## 4H-SiC (P63mc), S on C's site next to interstitial C
HSE06 results
remark: S_C–C_i(-1) has rearranged away from the named sites
binding energy for n-type limit, E_F = E_c (isolated defects minus complex): 2.07 eV

## α-Al2O3 (R-3c), La on Al's site next to a vacancy of Al
PBE0 results
remark: La_Al–v_Al can rearrange into a lower defect; v_Al can rearrange into a lower defect
binding energy for La_Al (q = 0) + V_Al (q = -1) -> (La_Al-V_Al) (q = -1) (isolated defects minus complex): 2.01 eV

## ordered Hf₀.₅Zr₀.₅O₂ (Pc, no. 7), Sc_Hf-W_Hf, chemically ordered alloy
HSE06 results
remark: some electrons of Sc_Hf–W_Hf(-4) may be the host's own; some electrons of W_Hf(-3) may be the host's own
binding energy for Sc_Hf (q = -1) + W_Hf (q = -3) -> (Sc_Hf-W_Hf) (q = -4) (isolated defects minus complex): -0.29 eV

## α-quartz SiO2 (P3221), Ge on Si's site next to N on O's site
r²SCAN results
binding energy for Ge_Si (q = 0) + N_O (q = 0) -> (Ge_Si-N_O) (q = 0) (isolated defects minus complex): 0.32 eV

## monoclinic hafnium(IV) oxide, Ta_Hf-Hᵢ
HSE06 results
binding energy for Fermi level at the host's own trapped hole's level (isolated defects minus complex): -0.15 eV
binding energy for E_F = E_v + E_g/2 (isolated defects minus complex): -0.15 eV
binding energy for n-type limit, E_F = E_c (isolated defects minus complex): -0.10 eV
binding energy for neutral defects (isolated defects minus complex): 2.54 eV

## indium gallium zinc oxide (InGaZnO₄) (P2/m, no. 10), Zn_Ga-V_O, chemically ordered alloy
HSE06 results
binding energy for Zn_Ga (q = -1) + V_O (q = +2) -> (Zn_Ga-V_O) (q = +1) (isolated defects minus complex): 1.04 eV
binding energy for Zn_Ga (q = -1) + V_O (q = 0) -> (Zn_Ga-V_O) (q = -1) (isolated defects minus complex): 0.23 eV

## cassiterite (tin(IV) oxide), N_O-Zn_Sn
HSE06 results
binding energy for E_F = E_v + E_g/2 (isolated defects minus complex): 3.44 eV
binding energy for n-type limit, E_F = E_c (isolated defects minus complex): -0.36 eV
binding energy for neutral defects (isolated defects minus complex): 2.25 eV

## c-diindium trioxide, F_O-F_O
r²SCAN results
binding energy for F_O (q = +1) + F_O (q = +1) -> (F_O-F_O) (q = +2) (isolated defects minus complex): -0.34 eV

## β-trisilicon tetranitride, C_N-Mg_Si
HSE06 results
remark: C_N–Mg_Si can rearrange into a lower defect
binding energy for E_F = E_v + E_g/2 (isolated defects minus complex): -1.55 eV
binding energy for n-type limit, E_F = E_c (isolated defects minus complex): -2.06 eV
binding energy for neutral defects (isolated defects minus complex): 1.64 eV

## HfSiO4 (I41/amd), F on O's site next to a vacancy of Si
HSE06 results
remark: the host may rearrange around F_O–v_Si(0); F_O–v_Si can rearrange into a lower defect; v_Si(0) can rearrange into a lower defect; v_Si can rearrange into a lower defect
binding energy for neutral defects (isolated defects minus complex): 6.58 eV

## 2H-tungsten(IV) selenide, P_Se-Re_W
HSE06 results
remark: the donor level of Re_W is probably too deep
binding energy for p-type limit, E_F = E_v (isolated defects minus complex): 0.48 eV
binding energy for E_F = E_v + E_g/2 (isolated defects minus complex): 0.63 eV
binding energy for neutral defects (isolated defects minus complex): 1.57 eV

## wurtzite GaN (P63mc), Be on Ga's site next to Be on Ga's site
HSE06 results
binding energy for Be_Ga (q = -1) + Be_Ga (q = 0) -> (Be_Ga-Be_Ga) (q = -1) (isolated defects minus complex): 0.29 eV
binding energy for Be_Ga (q = -1) + Be_Ga (q = -1) -> (Be_Ga-Be_Ga) (q = -2) (isolated defects minus complex): -0.54 eV